First-principles data

* eta6-Cu<sub>5</sub>Sn<sub>4</sub>, (101) surface: r²SCAN work function 4.4 eV
* Pd<sub>7</sub>Se<sub>2</sub> (P2<sub>1</sub>/c, #14), (100) surface, top layer Pd, then Pd and Se: r²SCAN work function 4.8 eV
* BaAu2InSn (P4/nmm), (001) surface, ending in Ba over Au: r²SCAN work function 1.9 eV
* TiPdP, (001)-cut slab, about 11 Å thick (on the ordered crystal's own axes): SOGGA work function 3.9 eV